{"compound": "W2BeB", "space_group": "Amm2", "method": "r²SCAN", "reflectance (450 nm) [%]": 47, "reflectance (550 nm) [%]": 46, "reflectance (633 nm) [%]": 50, "reflectance (650 nm) [%]": 53}
{"compound": "tetragonal Cu2NbGe", "space_group": "P4/mmm", "method": "r²SCAN", "reflectance (450 nm) [%]": 46, "reflectance (550 nm) [%]": 45, "reflectance (633 nm) [%]": 46, "reflectance (650 nm) [%]": 46}
{"compound": "tetragonal Y2ScCSb", "space_group": "P4/mmm", "method": "r²SCAN", "reflectance (450 nm) [%]": 31, "reflectance (550 nm) [%]": 33, "reflectance (633 nm) [%]": 40, "reflectance (650 nm) [%]": 43}
{"compound": "tetragonal Ba2Hg", "space_group": "I4/mmm", "method": "r2SCAN+rVV10", "reflectance (450 nm) [%]": 49, "reflectance (550 nm) [%]": 54, "reflectance (633 nm) [%]": 60, "reflectance (650 nm) [%]": 62}